First-principles data

C4H3Cl2NS (P2_1/c); r²SCAN+rVV10; 3p-projected electron count per S site in the occupied bands: 3.8; VBM-referenced center of mass of the occupied S 3p partial DOS: -3.39 eV; 3p-projected electron count per Cl site in the occupied bands: 5.1; VBM-referenced center of mass of the occupied Cl 3p partial DOS: -2.90 eV
Mg4Cd4O(O2)F12 (R3m), (0001)-oriented surface, alternative termination; r²SCAN+rVV10 (remark: perhaps lowered by a distortion); surface energy γ: 0.9 J m⁻²
CuAuZn3 (P2_1/m); DFT-r2SCAN; density of electronic states at ε_F: 0.23 per eV per atom
SrPrCoO4 (I4mm); r²SCAN+U; κ_L along a at 300 K (BTE, r2SCAN+U): 8.13 W/m-K; lattice thermal conductivity along the b axis at 300 K (BTE, r2SCAN+U): 8.13 W/m-K; phonon thermal conductivity in the c direction at 300 K from the BTE with r2SCAN+U force constants: 7.44 W/m-K; phonon thermal conductivity κ_ph in the direction where it is highest, from the Boltzmann equation with r2SCAN+U at 300 K: 8.13 W/m-K; Λ_50 (r2SCAN+U phonon BTE, 300 K): 52.5 nm; directionally averaged isotopically pure lattice thermal conductivity κ_lat at 300 K from the Boltzmann transport equation with r²SCAN+U: 7.91 W/m-K
Cu2SnBr6 (P2_1/c); DFT-HSE06; theoretical bandgap: 1.2 eV
Sr4Se2BrCl3 (Cm), constrained to the Sr4Te2BrCl3 lattice; DFT-PBEsol; min. optical phonon freq. at Γ (imag. as negative): 51.40 1/cm; average high-frequency dielectric constant: 3.801; polarization-averaged long-wavelength refractive index: 1.950
Pt3CuSn (C2/c); DFT-r2SCAN; shear elastic modulus: 51.6 GPa; elastic modulus: 143 GPa; Poisson ratio: 0.38; ρ: 16.4 g/cm3; bulk modulus: 202 GPa; universal anisotropy factor A_U: 1.1
half-Heusler CePdBi, at T = 600 K; r²SCAN+rVV10; lattice component of thermal conductivity (κ_l): 1.8 W/m-K; isotopically pure κ_ph: 1.8 W/m-K; lattice thermal conductivity κ_L for 100 nm grains: 1.5 W/m-K; lattice thermal diffusivity α_L: 1.2 mm²/s; volumetric specific heat at constant volume: 1.55 MJ/(m³ K); mode-heat-capacity-weighted average anharmonic linewidth as a percentage of frequency: 2.5
ZnSiPSb (Cc), +1.5% biaxial strain in the (001) plane, other dimensions held; PBEsol+D3(BJ); energy difference ΔE with respect to the unstrained lattice: 5.575 meV atom⁻¹; mean biaxial stress (tension positive): 2.448 GPa
Pd3Ge (I4/mcm); DFT-r2SCAN; average imaginary part of the interband relative permittivity (800–2500 nm): 49
Ag2Br2F (Pnma); DFT-r2SCAN; Fermi-level DOS projected onto Ag 4d orbitals (per eV per Ag atom): 0.68; Fermi-level DOS projected onto Br 4p orbitals (per eV per Br atom): 0.77; Fermi-level DOS projected onto F 2p orbitals (per eV per F atom): 0.36
SrMoF6 (P-1); DFT-HSE06; theoretical bandgap: 2.4 eV